Calculated properties

According to r²SCAN, CeAuSn (P6_3/mmc, hexagonal) has a ΔEf of -0.85 eV atom⁻¹.
At the r²SCAN level, DyMoO4Br (P-1, triclinic) shows a mean atoms-in-molecules (AIM) basin volume for Dy of 13.9 Å^3, a mean atoms-in-molecules (AIM) basin volume for Mo of 10.7 Å^3, a mean atoms-in-molecules (AIM) basin volume for O of 15.8 Å^3 and a mean atoms-in-molecules (AIM) basin volume for Br of 35.2 Å^3.
At the PET-OMat-S (machine-learned potential) level, Li2ClI (I-42d, tetragonal) shows a volume of 26.5 A^3/atom.
At the r2SCAN+rVV10 level, CdZn3S4 (P-43m, cubic) shows an incompressibility of 76 GPa.
According to PBEsol+DMFT, ZrMo2S8 (C2/m) has a largest long-lived d-shell local moment in the paramagnetic state of 0.027 μ_B, a largest instantaneous d-shell magnetic moment of 1.737 μ_B and a quasiparticle mass renormalisation of 1.040.
At the GGA-PBEsol level, NiCu2Al (P4/mmm) shows a ρ(300 K) of 6.9 μΩ cm.
According to r2SCAN+SOC, RbIBrF (R3m, rhombohedral) has a r2SCAN gap with SOC of 1.87 eV.
At the r²SCAN level, CdZn4Te5 (P3m1) (+2% biaxial strain in the (0001) plane) shows a lowest ω_opt(Γ) (< 0 if imaginary) of 15.74 cm^-1, an average high-frequency dielectric constant of 7.665 and an orientationally averaged refractive index in the long-wavelength limit of 2.768.
According to GGA-PBEsol, Ir at the Fe position in Ba2RuFeO6 (Fm-3m, cubic) (sublattice concentration 1/4) (remark: not the ground state; doubtful) has a substitution energy of 1.73 eV.
According to r2SCAN+U, Ag3CoF6 (Immm, orthorhombic) has an E(VB) − E(VB−1) of 0.00 eV.
At the HSE level, Cs2FeF5 (P4/mmm) shows a calculated minimum direct band gap of 4.92 eV.
At the r²SCAN level, Sr2Pd3Sn5 (Ibam, orthorhombic) shows a volume of 24.2 A^3/atom.
According to r²SCAN, Sr2AlO4 (I4/mmm, tetragonal) has a volume magnetization μ0M of 0.13 T and a spin polarization at the Fermi level of -99 %.
At the r²SCAN level, a (001)-oriented surface of MgAg3Zn4 (Immm, orthorhombic) (terminated by a half layer of Zn, with AgZn beneath) shows an azimuthally averaged tensile surface stress of -2.3 N/m.
At the r²SCAN level, zinc-blende InSb (F-43m) (+1.6% biaxial strain in the (110) plane, other dimensions held) shows a strain energy of 5.512 meV per atom and an average in-plane normal stress (+ tensile, − compressive) of 1.522 GPa.
At the r2SCAN+SOC level, RaCr2(P2O7)2 (P-1, triclinic) shows a MCA constant of 0.013 MJ/m³ and a magnetocrystalline energy of 0.012 meV per magnetic atom.